DFT results

compound & symmetry & method & result \\
\hline
Sr2DyCu3O6 & P4/mmm & DFT-r2SCAN & unit cell volume (Z = 1) 164.2 Å³ \\
wurtzite ZnTe & - & MACE-MPA-0+D3(BJ) (machine-learned potential) & volume of the conventional unit cell (4 atoms) 114.8 Å³ \\